rVV10 gives A-type Y2O3 a lowest zone-center optical phonon frequency (negative if imaginary) of 135.0 cm^-1. PBEsol predicts that Sc3In3GaN7 (R3m) has a lowest zone-center optical phonon frequency (negative if imaginary) of 65.60 cm^-1.